monoclinic CsRb<sub>2</sub>Au<sub>3</sub>As<sub>2</sub> (space group C2/m) was studied in PBEsol, where its unit cell volume (Z = 2) equals 478.3 Å³.
monoclinic SrMg<sub>5</sub>Pb<sub>2</sub>O (space group Cm) was studied in MACE-MPA-0 (machine-learned potential), where its unit cell volume equals 407.4 Å³, its number of formula units Z equals 2 and its volume per atom equals 22.63 Å³.
monoclinic Sr<sub>8</sub>Te<sub>5</sub>Se (space group C2/m) was studied in r²SCAN, where its volume of the conventional unit cell (28 atoms) equals 1128 Å³ and its volume per atom equals 40.30 Å³.
hexagonal TiWGe (space group P-62m) was studied in PBEsol, where its unit-cell volume (9 atoms) equals 138.6 Å³.
monoclinic ScSb<sub>3</sub>Se<sub>4</sub>S<sub>2</sub> (space group Pm) was studied in MACE-MPA-0+D3(BJ) (machine-learned potential), where its unit-cell volume equals 249.5 Å³ and its number of formula units Z equals 1.
Within PBE, NaOsO3 (space group Pnma) is found to have a unit cell volume (20 atoms) of 222.2 Å³.
orthorhombic La<sub>3</sub>Ni (space group Pnma) was studied in r²SCAN, where its volume of the conventional unit cell (16 atoms) equals 488.0 Å³ and its volume per atom equals 30.50 Å³.
Within r²SCAN, orthorhombic CaMnTiN<sub>3</sub> (space group Cmcm) is found to have a volume of the conventional unit cell of 287.3 Å³, a number of atoms in the cell of 24 and a volume per atom of 11.97 Å³.
monoclinic Mg<sub>2</sub>Pd<sub>3</sub>Zn<sub>4</sub> (space group C2/m) was studied in MACE-MPA-0 (machine-learned potential), where its cell volume V equals 277.2 Å³ and its number of formula units Z equals 2.
Within r²SCAN, hexagonal Gd<sub>3</sub>Co<sub>11</sub>B<sub>4</sub> (space group P6/mmm) is found to have a conventional cell volume (18 atoms) of 214.6 Å³ and a volume per atom of 11.92 Å³.
Within PBEsol, Sc4TaNb3O16 (space group C2) is found to have a unit-cell volume (48 atoms) of 555.4 Å³.
Within PBEsol, rhombohedral ScY<sub>2</sub>GaN<sub>4</sub> (space group R-3m) is found to have a conventional cell volume (hexagonal axes) of 294.1 Å³ and a number of atoms in the cell of 24.
orthorhombic Fe<sub>4</sub>O<sub>5</sub> (space group Cmcm) was studied in r²SCAN (remark: doubtful), where its volume of the conventional unit cell (36 atoms) equals 355.4 Å³.
hexagonal Mo<sub>3</sub>TlSe<sub>3</sub> (space group P6<sub>3</sub>/m) was studied in PBEsol, where its unit cell volume (Z = 2) equals 306.5 Å³.
Within r2SCAN+rVV10, Ca2O(O2) (space group P2/c) is found to have a cell volume of 133.8 Å³ and a number of formula units Z of 2.
orthorhombic sodium potassium fluorosilicate (space group Pnma) was studied in r²SCAN, where its cell volume equals 484.2 Å³, its number of atoms in the cell equals 36 and its volume per atom equals 13.45 Å³.
CaPt2Zn2 (space group I4/mmm) was studied in r2SCAN+rVV10, where its cell volume (20 atoms) equals 362.0 Å³.
Within r²SCAN, LiAgAl2Se4 (space group I-4) is found to have a conventional cell volume (Z = 2) of 382.1 Å³.
Within optB88-vdW, Cu3Au-type Ni<sub>3</sub>Sn is found to have a cell volume V of 52.04 Å³ and a number of atoms in the cell of 4.
tetragonal Na<sub>2</sub>AlH<sub>5</sub> (space group P4/mmm) was studied in HSE06, where its volume of the conventional unit cell (Z = 1) equals 97.44 Å³.
Within GFN1-xTB (tight binding), HfGeSi4N8 (space group Pm) is found to have a unit cell volume (Z = 1) of 172.3 Å³.
Within r²SCAN, tetragonal Pd<sub>4</sub>Cu<sub>5</sub> (space group I4/mmm) is found to have a unit-cell volume (Z = 2) of 236.3 Å³ and a volume per atom of 13.13 Å³.
chalcopyrite cadmium germanium diarsenide was studied in PBEsol, where its volume of the unit cell equals 399.5 Å³ and its number of atoms in the cell equals 16.
ZnCd3S3Se (space group P1) was studied in SevenNet-0+D3(BJ) (machine-learned potential), where its unit cell volume (8 atoms) equals 196.3 Å³.